pyrite-type NiAs2 (space group Pa-3) was studied in r2SCAN, where its mean atoms-in-molecules (AIM) basin volume for Ni equals 11.6 Å3 and its mean atoms-in-molecules (AIM) basin volume for As equals 17.9 Å3.
monoclinic SnPb3Te4 (space group C2/m) was studied in AM05, where its lowest zone-center optical phonon frequency (negative if imaginary) equals 34.73 cm-1.
The (010) surface plane of monoclinic AgRb2Cl7 (space group C2/m) (t_film = 6.9 Å) was studied in r²SCAN+D3(BJ)-ATM, where its surface IP equals 7.2 eV.
Within r²SCAN+rVV10, cubic ZrCu3Te4 (space group P-43m) is found to have an asymmetry parameter of the electric field gradient at Te of 0.00.